Rh2Ge in Fm-3m, No. 225 by PBEsol -> magnetic moment per formula unit 0.00 μB
GdYAg2Se4 in Cmm2, No. 35 by r2SCAN -> magnetic moment per formula unit 0.00 μB